[r2SCAN] cubic Cs₃N₄H₁₂F₃ (I4̄3d, no. 220): highest linear electro-optical (Pockels) coefficient = 0.61 pm/V, maximum n³r = 2.19 pm/V, maximum electro-optic figure of merit n³r/ε (ε along the field) = 0.33 pm/V, refractive index (RI) = 1.528
[r2SCAN] orthorhombic Ga₅As₃S₃ (Pmm2, no. 25): highest linear electro-optical (Pockels) coefficient = 2.42 pm/V, maximum n³r = 55.7 pm/V, maximum electro-optic figure of merit n³r/ε (ε along the field) = 4.76 pm/V